First-principles data

| compound | theory | shortest nearest-neighbour distance across the interface [Å] | potential step due to the interface dipole [eV] |
|---|---|---|---|
| I4/mmm ZrAl3(001) on P-4m2 HgCdTe2(001) [zincblende (100)] | r2SCAN+rVV10 | 2.84 | -0.0474 |